DFT results

Within r2SCAN, PrZn2Al2 (space group #139) is found to have a phonon energy at 50% accumulation of the 77 K electrical resistivity of 13 meV. MgPd6Bi (space group P4/mmm) was studied in PBEsol with spin–orbit coupling, where its phonon energy at 50% accumulation of the 77 K electrical resistivity equals 10 meV. Within r2SCAN, La2Pd6Zn (space group #164) is found to have a phonon energy at 50% accumulation of the 77 K electrical resistivity of 10 meV. Within r2SCAN, LuNiSi2 (space group #63) is found to have a phonon energy at 50% accumulation of the 77 K electrical resistivity of 12 meV. Within r2SCAN, ε-NiIn is found to have a phonon energy at 50% accumulation of the 77 K electrical resistivity of 14 meV. VWMo (space group I4mm) was studied in r2SCAN, where its phonon energy at 50% accumulation of the 77 K electrical resistivity equals 19 meV. TiW3 (space group #123) was studied in r2SCAN, where its phonon energy at 50% accumulation of the 77 K electrical resistivity equals 17 meV. LaRhSn (space group #189) was studied in r2SCAN, where its phonon energy at 50% accumulation of the 77 K electrical resistivity equals 11 meV. TiP-type HfAs (space group #194) was studied in PBEsol with spin–orbit coupling, where its phonon energy at 50% accumulation of the 77 K electrical resistivity equals 13 meV. CaRh2P2 (space group #139) was studied in r2SCAN, where its phonon energy at 50% accumulation of the 77 K electrical resistivity equals 15 meV. La3Te4 (space group #220) was studied in r2SCAN, where its phonon energy at 50% accumulation of the 77 K electrical resistivity equals 7.8 meV. HoB12 (space group #225) was studied in r2SCAN, where its phonon energy at 50% accumulation of the 77 K electrical resistivity equals 16 meV.